Computed values

We ran HSE06 on CoPtAl₂ (P1) (remark: doubtful: it includes the strain energy of another functional's geometry) and found that its E − E(P21 ordering) is 24.64 meV atom⁻¹.